Th2Te3O11 in P21/c was studied in HSE06, where its computed VBM–CBM gap equals 4.2 eV.
Within HSE03, CsLi2BiBr6 in R-3 (+1% biaxial strain in the (10-10) plane, other dimensions held) is found to have a computed VBM–CBM gap of 4.0 eV.
Within HSE06, RaCeCl4 in C2/c is found to have a computed VBM–CBM gap of 1.0 eV.
Within HISS+SOC, Ca2HgGe in Fm-3m is found to have a computed VBM–CBM gap of 0.2 eV.
Cs10CrAs14O4I2 in P1 was studied in HSE06, where its computed VBM–CBM gap equals 1.4 eV.
MgY2Se4 in C2 was studied in B3PW91, where its computed VBM–CBM gap equals 3.6 eV.
RbNaUCl6 in P-31c was studied in HSE06, where its computed VBM–CBM gap equals 3.3 eV.
Within SCAN, Sr2ZrAlO6 in Fm-3m is found to have a computed VBM–CBM gap of 0.0 eV.
Cd2Mg3ZnTe6 in P1 was studied in GW (G₀W₀@r2SCAN), where its computed VBM–CBM gap equals 2.8 eV.
Within PBE0, BaSrCdP2 in Cmc21 is found to have a computed VBM–CBM gap of 2.2 eV.
CaSnF6 in P312 (at 16 GPa) was studied in HSE06, where its computed VBM–CBM gap equals 8.2 eV.
Na2TbScSe4 in P2/m was studied in r²SCAN (remark: 4f levels left out), where its computed VBM–CBM gap equals 1.8 eV.